DFT results

## barium zinc niobate (Ba3ZnNb2O9) in P-3m1, no. 164
DD-r2SCANH with spin-orbit coupling results
DD-r²SCANH E_g(min. direct) − E_g(fundamental): 0.23 eV

## Ti4Ni2P3 in Amm2, no. 38
r2SCAN results
imaginary part of the dielectric constant due to interband transitions at 3 eV: 14
imaginary part of the dielectric constant due to interband transitions at 5 eV: 9.7

## Ni5Sb(PO4)6 in R3, no. 146, 121Sb Mössbauer resonance
r2SCAN results
δ_IS (Sb, rel. to InSb): 9.42 mm/s
signed quadrupole coupling constant (QCC) of Sb: 0.19 mm/s
principal EFG component V_zz at the Sb site: -0.44 ×10²¹ V/m²
antimony electric field gradient (EFG) asymmetry parameter: 0.00

## Na6U2Mo4O21 in P-1, no. 2
r2SCAN results
stiffness coefficient c11: 68.3 GPa
stiffness coefficient c12: 26.4 GPa
stiffness coefficient c13: 33.0 GPa
stiffness coefficient c22: 61.5 GPa
stiffness coefficient c23: 34.8 GPa
stiffness coefficient c33: 84.2 GPa

## SbBr in P21/m, no. 11
HSE06 results
calculated minimum direct energy gap: 1.48 eV

## Mg3Pt4In4 in Immm, no. 71
r2SCAN results
calculated band gap: 0.00 eV

## YPt2Ge2 in P4/nmm, neutral C interstitial, 30-atom cell, from the pure elements
r2SCAN results
remark: doubtful: it includes the strain energy of another functional's geometry
E_f: 2.64 eV

## C14H12ClN5 in P-1, no. 2
r2SCAN+rVV10 results
formation energy from the elements: 0.01 eV per atom